Nb4SnC2P(0001) (space group P-6m2, No. 187), Nb termination above C; r2SCAN; work function 4.5 eV